Q: What does hybrid DFT (HSE06) give for Mn on Ga's site next to interstitial N in wurtzite GaN (P63mc)?
A: The transition level above valence band (+2/+1) is 0.39 eV, the transition level below conduction band (+2/+1) is 2.81 eV, the transition level above valence band (+1/0) is 0.98 eV, the transition level below conduction band (+1/0) is 2.22 eV, the transition level above valence band (0/-1) is 2.39 eV and the transition level below conduction band (0/-1) is 0.81 eV.

Q: What does DFT (r2SCAN) give for orthorhombic Mg5FeRh6 (Immm, no. 71)?
A: The shear modulus is 72 GPa and the Young's modulus is 183 GPa.

Task: estimate the DFT (r2SCAN) result for Ge6S2SeTe3 (C2/m) (remark: doubtful: the gap is so narrow that the bands may be inverted).
Answer: mean electron effective mass 0.04 m_e

Task: estimate the DFT (r2SCAN) result for tetragonal Y3MnGa12 (P4/mmm, no. 123) (remark: metallic, and in good metals electrons carry most of the heat).
Answer: bulk over shear modulus 2.02, longitudinal sound speed 4.24 km/s, transverse sound speed 2.31 km/s, mean sound speed 2.58 km/s, Debye temperature 292 K and minimum lattice thermal conductivity 0.71 W/(m K)